Crystal	Space group	Case	Theory	Result	experimental value
lead zinc sulfide (Pb₃Zn₂S₅)	C2/m, monoclinic	-	HSE06	calculated smallest direct gap 1.154 eV	-
TlNbOBr4	C2	+1.6% biaxial strain in the (010) plane	B1WC	calculated smallest direct gap 2.311 eV	-
Mg₂BrI₃	Pm, monoclinic	-	rVV10	calculated smallest direct gap 3.159 eV	-
Ca₂HgC₃N₆	C2/m, monoclinic	at the lattice parameters of Cd₂HgC₃N₆	HSE06	calculated smallest direct gap 3.253 eV	-
CaCdAsH	P6₃mc, hexagonal	-	LDA	calculated smallest direct gap 0.967 eV	-
tin mercury selenide (Sn₅HgSe₆)	C2/m, monoclinic	(010) face, 12.5 Å slab	optPBE-vdW	calculated smallest direct gap 0.613 eV	-
potassium rhodium selenide (KRhSe₂)	R3̄m, rhombohedral	-	evGW0@r2SCAN	calculated smallest direct gap 1.737 eV	-
C5H5Cl3Zr	P21/m	at 1.5 GPa	M06-2X	calculated smallest direct gap 7.234 eV	-
Bi3S3O2	I4/mmm	+0.8% biaxial strain in the (001) plane	HSE06+D3(BJ)	calculated smallest direct gap 0.751 eV; strain energy per atom 1.715 meV per atom; average of the two in-plane principal stresses (tension taken as positive) 1.725 GPa	-
Sc2Al3P3S3	Pmm2	-	r2SCAN	calculated smallest direct gap 2.351 eV	-
CsKNa₂Zn₄P₄	I4mm, tetragonal	-	HSE06	calculated smallest direct gap 1.187 eV	-
MgGeP2	I-42d	at 1.5 GPa	LDA	calculated smallest direct gap 1.181 eV	MgGeP2 (sphalerite, F-43m) at ambient pressure: band gap = 2.0 eV
Zn₄STe₃	R3m, rhombohedral	-	r2SCAN	calculated smallest direct gap 0.928 eV	-
C6H9InF3NO	P21/c	-	RS-DDH	calculated smallest direct gap 6.681 eV	-
zincite (ZnO)	-	-	rSCAN	calculated smallest direct gap 1.252 eV	band gap = 3.3 eV (hexagonal)
delafossite YCuO2	R-3m	+2.4% biaxial strain in the (0001) plane	B3LYP	calculated smallest direct gap 4.651 eV	-